{"compound": "Ba4Bi3FeO12", "space_group": "Im-3m", "method": "r2SCAN+U", "interband ε2 (0.5 eV)": 1.7, "interband ε2 (0.75 eV)": 4.0, "interband ε2 (1 eV)": 2.9, "interband ε2 (1.25 eV)": 1.8, "interband ε2 (1.5 eV)": 1.7, "interband ε2 (2 eV)": 3.1}
{"compound": "VNiRh2", "space_group": "P4/mmm", "method": "r²SCAN", "interband ε2 (3 eV)": 25, "interband ε2 (5 eV)": 6.5}
{"compound": "Ca2Pt2P", "space_group": "C2/c", "method": "r²SCAN", "interband ε2 (3 eV)": 11, "interband ε2 (5 eV)": 8.6}
{"compound": "La2CuGa3", "space_group": "Pmm2", "method": "r²SCAN", "interband ε2 (0.5 eV)": 62, "interband ε2 (0.75 eV)": 52, "interband ε2 (1 eV)": 33, "interband ε2 (1.25 eV)": 19, "interband ε2 (1.5 eV)": 12, "interband ε2 (2 eV)": 12}
{"compound": "Sc4Sb2AsS", "space_group": "P2/m", "method": "r²SCAN", "interband ε2 (0.5 eV)": 4.7, "interband ε2 (0.75 eV)": 7.7, "interband ε2 (1 eV)": 9.4, "interband ε2 (1.25 eV)": 11, "interband ε2 (1.5 eV)": 12, "interband ε2 (2 eV)": 11}
{"compound": "Ni3Al2Si", "space_group": "Cmmm", "method": "r²SCAN", "interband ε2 (3 eV)": 13, "interband ε2 (5 eV)": 12}
{"compound": "Sc2HfPt2", "space_group": "P4/mbm", "method": "r²SCAN", "interband ε2 (3 eV)": 10, "interband ε2 (5 eV)": 8.3}
{"compound": "HfRhCuIn", "space_group": "F-43m", "method": "r²SCAN", "interband ε2 (0.5 eV)": 38, "interband ε2 (0.75 eV)": 11, "interband ε2 (1 eV)": 8.1, "interband ε2 (1.25 eV)": 48, "interband ε2 (1.5 eV)": 20, "interband ε2 (2 eV)": 9.1}
{"compound": "Ba2Pd3P", "space_group": "Pmm2", "method": "r²SCAN", "interband ε2 (0.5 eV)": 29, "interband ε2 (0.75 eV)": 21, "interband ε2 (1 eV)": 21, "interband ε2 (1.25 eV)": 17, "interband ε2 (1.5 eV)": 11, "interband ε2 (2 eV)": 11}
{"compound": "Ti2NiCu", "space_group": "P4/mmm", "method": "r²SCAN", "interband ε2 (3 eV)": 15, "interband ε2 (5 eV)": 14}
{"compound": "La5MgCu4", "space_group": "P4/mmm", "method": "r²SCAN", "interband ε2 (0.5 eV)": 50, "interband ε2 (0.75 eV)": 31, "interband ε2 (1 eV)": 23, "interband ε2 (1.25 eV)": 21, "interband ε2 (1.5 eV)": 19, "interband ε2 (2 eV)": 15}
{"compound": "CaMg3Ga2", "space_group": "C2/m", "method": "r²SCAN", "interband ε2 (0.5 eV)": 45, "interband ε2 (0.75 eV)": 35, "interband ε2 (1 eV)": 35, "interband ε2 (1.25 eV)": 36, "interband ε2 (1.5 eV)": 28, "interband ε2 (2 eV)": 23}
{"compound": "SrAu4Bi", "space_group": "F-43m", "method": "r²SCAN", "interband ε2 (0.5 eV)": 32, "interband ε2 (0.75 eV)": 14, "interband ε2 (1 eV)": 14, "interband ε2 (1.25 eV)": 18, "interband ε2 (1.5 eV)": 32, "interband ε2 (2 eV)": 20}
{"compound": "Mg2InAl", "space_group": "I4/mmm", "method": "r²SCAN", "interband ε2 (3 eV)": 7.2, "interband ε2 (5 eV)": 1.2}
{"compound": "Au7In2SnBi2", "space_group": "C2/m", "method": "r²SCAN", "interband ε2 (0.5 eV)": 108, "interband ε2 (0.75 eV)": 70, "interband ε2 (1 eV)": 42, "interband ε2 (1.25 eV)": 34, "interband ε2 (1.5 eV)": 31, "interband ε2 (2 eV)": 18}
{"compound": "Zr3As2", "space_group": "Pnma", "method": "r²SCAN", "interband ε2 (0.5 eV)": 51, "interband ε2 (0.75 eV)": 40, "interband ε2 (1 eV)": 30, "interband ε2 (1.25 eV)": 27, "interband ε2 (1.5 eV)": 23, "interband ε2 (2 eV)": 17}
{"compound": "BaSn6Bi2", "space_group": "C2/m", "method": "r2SCAN+rVV10", "interband ε2 (0.5 eV)": 56, "interband ε2 (0.75 eV)": 46, "interband ε2 (1 eV)": 48, "interband ε2 (1.25 eV)": 48, "interband ε2 (1.5 eV)": 40, "interband ε2 (2 eV)": 32}
{"compound": "YBi2", "space_group": "Pnma", "method": "r2SCAN+rVV10", "interband ε2 (0.5 eV)": 47, "interband ε2 (0.75 eV)": 31, "interband ε2 (1 eV)": 30, "interband ε2 (1.25 eV)": 27, "interband ε2 (1.5 eV)": 25, "interband ε2 (2 eV)": 30}
{"compound": "Rh4Sn5", "space_group": "Fmmm", "method": "r²SCAN", "interband ε2 (0.5 eV)": 55, "interband ε2 (0.75 eV)": 39, "interband ε2 (1 eV)": 31, "interband ε2 (1.25 eV)": 26, "interband ε2 (1.5 eV)": 29, "interband ε2 (2 eV)": 21}
{"compound": "SrAg8In3", "space_group": "R3m", "method": "r²SCAN", "interband ε2 (3 eV)": 6.8, "interband ε2 (5 eV)": 2.9}
{"compound": "ScZr5Al6", "space_group": "Immm", "method": "r²SCAN", "interband ε2 (0.5 eV)": 67, "interband ε2 (0.75 eV)": 39, "interband ε2 (1 eV)": 23, "interband ε2 (1.25 eV)": 18, "interband ε2 (1.5 eV)": 18, "interband ε2 (2 eV)": 17}
{"compound": "Sc2MgGaN", "space_group": "P4/mmm", "method": "r²SCAN", "interband ε2 (0.5 eV)": 34, "interband ε2 (0.75 eV)": 24, "interband ε2 (1 eV)": 16, "interband ε2 (1.25 eV)": 17, "interband ε2 (1.5 eV)": 16, "interband ε2 (2 eV)": 15}
{"compound": "BaRhGa4", "space_group": "Pmma", "method": "r²SCAN", "interband ε2 (3 eV)": 14, "interband ε2 (5 eV)": 7.7}
{"compound": "ScAgZnSn", "space_group": "Pmmm", "method": "r²SCAN", "interband ε2 (0.5 eV)": 34, "interband ε2 (0.75 eV)": 30, "interband ε2 (1 eV)": 25, "interband ε2 (1.25 eV)": 19, "interband ε2 (1.5 eV)": 17, "interband ε2 (2 eV)": 19}